Calculated properties

When NaTlSiF6 (space group P312) is calculated with r²SCAN shifted to the HSE06 gap + SOC, the refractive index extrapolated to infinite wavelength is 1.47, the high-frequency dielectric constant ε_∞ is 2.16, the index of refraction n for 589 nm light is 1.48, the birefringence Δn at long wavelengths is 0.001, the birefringence at 589 nm is 0.000 and the Abbe coefficient is 46.
When TlPSeS2 (space group Immm) is calculated with r²SCAN+rVV10 shifted to the HSE06 gap, the refractive index extrapolated to infinite wavelength is 2.59, the high-frequency dielectric constant ε_∞ is 6.68, the index of refraction n for 589 nm light is 2.83, the birefringence Δn at long wavelengths is 0.180, the birefringence at 589 nm is 0.207 and the absorption threshold for vertical transitions at α = 1 μm⁻¹ is 2.37 eV.
When Tl3AsS3 (space group R3m) is calculated with r²SCAN+rVV10 shifted to the HSE06 gap, the refractive index extrapolated to infinite wavelength is 2.99, the high-frequency dielectric constant ε_∞ is 8.95, the index of refraction n for 589 nm light is 3.40, the birefringence Δn at long wavelengths is 0.175, the birefringence at 589 nm is 0.091 and the absorption threshold for vertical transitions at α = 1 μm⁻¹ is 1.65 eV.
When Rb3OsH7 (space group Fmm2) is calculated with r²SCAN shifted to the HSE06 gap, the refractive index extrapolated to infinite wavelength is 1.80, the high-frequency dielectric constant ε_∞ is 3.24, the index of refraction n for 589 nm light is 1.84, the birefringence Δn at long wavelengths is 0.030, the birefringence at 589 nm is 0.040 and the Abbe coefficient is 28.
We ran r²SCAN+rVV10 shifted to the HSE06 gap on ZnInGaTeS3 (space group P1) and found that its refractive index extrapolated to infinite wavelength is 2.51, its high-frequency dielectric constant ε_∞ is 6.28, its index of refraction n for 589 nm light is 2.70, its birefringence Δn at long wavelengths is 0.052, its birefringence at 589 nm is 0.066 and its absorption threshold for vertical transitions at α = 1 μm⁻¹ is 2.61 eV.
We ran r²SCAN+rVV10 shifted to the HSE06 gap on Cs2NaCmBr6 (space group Fm-3m) and found that its refractive index extrapolated to infinite wavelength is 1.72, its high-frequency dielectric constant ε_∞ is 2.97, its index of refraction n for 589 nm light is 1.75, its Abbe coefficient is 40, its absorption threshold for vertical transitions at α = 1 μm⁻¹ is 5.56 eV and its calculated absorption threshold measured from the band-gap energy is 0.14 eV.
When Th(AsO4)Br (space group C2/m) is calculated with r²SCAN shifted to the HSE06 gap, the refractive index extrapolated to infinite wavelength is 1.88, the high-frequency dielectric constant ε_∞ is 3.55, the index of refraction n for 589 nm light is 1.92, the birefringence Δn at long wavelengths is 0.142, the birefringence at 589 nm is 0.157 and the Abbe coefficient is 37.
When LiRaAs (space group P63/mmc) is calculated with r²SCAN+rVV10 shifted to the HSE06 gap, the refractive index extrapolated to infinite wavelength is 2.84, the high-frequency dielectric constant ε_∞ is 8.08, the index of refraction n for 589 nm light is 3.61, the birefringence Δn at long wavelengths is 0.257, the birefringence at 589 nm is 0.111 and the absorption threshold for vertical transitions at α = 1 μm⁻¹ is 1.33 eV.
When Sr3BiAs (space group Pmmn) is calculated with r²SCAN shifted to the HSE06 gap + SOC, the refractive index extrapolated to infinite wavelength is 3.03, the high-frequency dielectric constant ε_∞ is 9.16, the index of refraction n for 589 nm light is 3.46, the birefringence Δn at long wavelengths is 0.134, the birefringence at 589 nm is 0.266 and the absorption threshold for vertical transitions at α = 1 μm⁻¹ is 1.18 eV.
When KEr(SO4)2 (space group P21/c) is calculated with r²SCAN shifted to the HSE06 gap, the refractive index extrapolated to infinite wavelength is 1.63, the high-frequency dielectric constant ε_∞ is 2.66, the index of refraction n for 589 nm light is 1.64, the birefringence Δn at long wavelengths is 0.021, the birefringence at 589 nm is 0.022 and the Abbe coefficient is 79.
We ran r²SCAN+rVV10 shifted to the HSE06 gap on Cs2PuI2Cl4 (space group I4/mmm) and found that its refractive index extrapolated to infinite wavelength is 1.87, its high-frequency dielectric constant ε_∞ is 3.51, its index of refraction n for 589 nm light is 1.96, its birefringence Δn at long wavelengths is 0.120, its birefringence at 589 nm is 0.174 and its absorption threshold for vertical transitions at α = 1 μm⁻¹ is 2.73 eV.
When K2ZnO2 (space group Ibam) is calculated with r²SCAN shifted to the HSE06 gap, the refractive index extrapolated to infinite wavelength is 1.73, the high-frequency dielectric constant ε_∞ is 2.99, the index of refraction n for 589 nm light is 1.77, the birefringence Δn at long wavelengths is 0.064, the birefringence at 589 nm is 0.071 and the Abbe coefficient is 27.
When TlCuF5 (space group C2/c) is calculated with r²SCAN shifted to the HSE06 gap, the refractive index extrapolated to infinite wavelength is 1.70, the high-frequency dielectric constant ε_∞ is 2.91, the index of refraction n for 589 nm light is 1.77, the birefringence Δn at long wavelengths is 0.273, the birefringence at 589 nm is 0.346 and the Abbe coefficient is 13.
We ran r²SCAN shifted to the HSE06 gap on HgCd(CO3)2 (space group C2/c) and found that its refractive index extrapolated to infinite wavelength is 1.82, its high-frequency dielectric constant ε_∞ is 3.32, its index of refraction n for 589 nm light is 1.86, its birefringence Δn at long wavelengths is 0.257, its birefringence at 589 nm is 0.278 and its Abbe coefficient is 32.
We ran r²SCAN shifted to the HSE06 gap on Ba3CuPtO6 (space group C2/c) and found that its refractive index extrapolated to infinite wavelength is 2.10, its high-frequency dielectric constant ε_∞ is 4.40, its index of refraction n for 589 nm light is 2.16, its birefringence Δn at long wavelengths is 0.130, its birefringence at 589 nm is 0.160 and its Abbe coefficient is 23.
When Tb3CuSiS7 (space group P63) is calculated with r²SCAN shifted to the HSE06 gap, the refractive index extrapolated to infinite wavelength is 2.57, the high-frequency dielectric constant ε_∞ is 6.59, the index of refraction n for 589 nm light is 2.71, the birefringence Δn at long wavelengths is 0.074, the birefringence at 589 nm is 0.099 and the Abbe coefficient is 14.